Computed values

CoMnZn2 (No. 139); r²SCAN; ρλ product along the least favorable axis 91.0 ×10⁻¹⁶ Ω m²
CaPd2Al2 (I4/mmm); r²SCAN; ρλ product along the least favorable axis 27.8 ×10⁻¹⁶ Ω m²